Simulation summary

Ti$_3$SnO$_8$ in Immm, orthorhombic | DFT (r2SCAN) (remark: doubtful: the cell and its end members may not have kept one structure) | ΔE$_{mix}$ vs. P42/mnm SnO$_2$ and P42/mnm TiO$_2$: 26.58 meV/atom